First-principles data

At the r2SCAN+U level, NpFeCdO6 (#102) shows a magnetic moment per formula unit of 0.00 μB.
At the r2SCAN level, Co3IrPt4 (P-3m1) shows a net magnetic moment of 0.00 μB/formula unit.
According to r2SCAN, Al2BeS4 (#121) has a magnetic moment of 0.00 μB/formula unit.
At the r2SCAN+rVV10 level, HgMg3Te4 (#215) shows a net magnetic moment of 0.00 μB per formula unit.
At the r2SCAN level, VFeKS3 (#11) shows a magnetic moment per formula unit of 0.00 μB.
According to r2SCAN, Cu4KS4 (#44) has a net magnetic moment per formula unit of 0.00 μB.
According to r2SCAN+U, Al2CeLaO6 (#155) (remark: the magnetic order is undecided) has a magnetic moment of 1.0 μB per formula unit.
According to r2SCAN+rVV10, SnSr3S4 (#221) has a magnetic moment of 0.00 μB/formula unit.